Compound  Symmetry  Case  Functional  Theoretical direct gap E_g,dir [eV]
Zn₂Cd₃S₄Se  R3m  -0.5% uniaxial deformation along [112̄0]  r²SCAN  1.208